[r2SCAN meta-GGA] MgMo6S8 (R-3, no. 148): elastic constant (C15) = 8.2 GPa
[r2SCAN meta-GGA] Y6BiAs2P3 (C2/m, no. 12): elastic constant (C11) = 176 GPa, elastic constant (C12) = 30.9 GPa, elastic constant (C13) = 32.5 GPa, elastic constant (C22) = 146 GPa, elastic constant (C23) = 63.7 GPa, elastic constant (C33) = 147 GPa
[r2SCAN meta-GGA] Ag2HgGeSeS3 (Cm, no. 8): elastic constant (C11) = 89.4 GPa, elastic constant (C12) = 33.1 GPa, elastic constant (C13) = 50.3 GPa, elastic constant (C22) = 70.4 GPa, elastic constant (C23) = 42.5 GPa, elastic constant (C33) = 67.5 GPa
[r2SCAN meta-GGA] Mg6Ga2N (Fm-3m, no. 225): elastic constant (C11) = 79.1 GPa, elastic constant (C12) = 50.4 GPa, elastic constant (C44) = 48.3 GPa
[r²SCAN+rVV10] CuGeSe3 (C2/m): elastic constant (C46) = 7.1 GPa
[r2SCAN meta-GGA] Sc2Ni2Cu (Immm, no. 71): elastic constant (C11) = 184 GPa, elastic constant (C12) = 117 GPa, elastic constant (C13) = 85.3 GPa, elastic constant (C22) = 177 GPa, elastic constant (C23) = 80.5 GPa, elastic constant (C33) = 176 GPa
[r2SCAN meta-GGA] Y5Fe (C2/m, no. 12): elastic constant (C11) = 80.5 GPa, elastic constant (C12) = 23.8 GPa, elastic constant (C13) = 22.4 GPa, elastic constant (C22) = 89.8 GPa, elastic constant (C23) = 26.5 GPa, elastic constant (C33) = 75.4 GPa
[r2SCAN meta-GGA] Sc6Co5Ru (Immm, no. 71): elastic constant (C11) = 190 GPa, elastic constant (C12) = 52.1 GPa, elastic constant (C13) = 75.8 GPa, elastic constant (C22) = 206 GPa, elastic constant (C23) = 51.2 GPa, elastic constant (C33) = 190 GPa